At the rVV10 level, ordered Sn₀.₂₅Ge₀.₇₅S (space group Pm) shows a unit cell volume of 184.8 Å³, a number of atoms in the cell of 8 and a volume per atom of 23.11 Å³. At the r2SCAN+rVV10 level, Al₄Ni₃Pt (space group Pm) shows a cell volume V (Z = 1) of 100.6 Å³ and a volume per atom of 12.57 Å³. According to r2SCAN+SOC, Ta3AsP2 (space group P-6m2) has a unit cell volume of 97.65 Å³ and a number of atoms in the cell of 6. At the r2SCAN level, Bi4O7 (space group P-1) shows a cell volume of 344.1 Å³, a number of atoms in the cell of 22 and a volume per atom of 15.64 Å³. At the PET-MAD-S 1.6 (machine-learned potential) level, ZnO (space group I4/m) shows a volume of the conventional unit cell (Z = 8) of 224.1 Å³. According to PBE, CdMg₂PCl₃ (space group P4/mmm) has a volume of the unit cell of 153.5 Å³ and a number of atoms in the cell of 7. According to r2SCAN, CsCl-type PdY has a cell volume (2 atoms) of 42.80 Å³. At the PET-OMat-S (machine-learned potential) level, Ga₂In₂Cd₄SrBa (space group Amm2) shows a cell volume of 543.4 Å³ and a number of atoms in the cell of 20. At the r2SCAN level, CuNa₂F₄ (space group P2₁/c) shows a volume of the conventional unit cell of 166.4 Å³, a number of formula units Z of 2 and a volume per atom of 11.88 Å³. According to r2SCAN, Cu₁₆AgLi (space group C2/m) has a volume of the unit cell (Z = 2) of 425.9 Å³. According to r2SCAN, Ba₂B₅O₉Cl (space group Pnn2) has a unit cell volume of 905.1 Å³ and a number of atoms in the cell of 68. At the r2SCAN level, lithium iron(II) chloride (space group Cmmm) shows a unit-cell volume of 269.6 Å³, a number of atoms in the cell of 14 and a volume per atom of 19.26 Å³. According to rigid-ion Morse (force field), strontium orthogermanate (space group Fddd) has a unit cell volume (56 atoms) of 932.0 Å³. At the r2SCAN level, SiC (space group Cmc21) shows a cell volume V of 426.4 Å³ and a number of atoms in the cell of 40. At the r2SCAN level, VScO₃ (space group Pnma) shows a volume of the unit cell (20 atoms) of 203.6 Å³ and a volume per atom of 10.18 Å³. At the r2SCAN level, A15 Nb3Si (space group Pm-3n) shows a unit-cell volume (8 atoms) of 132.5 Å³.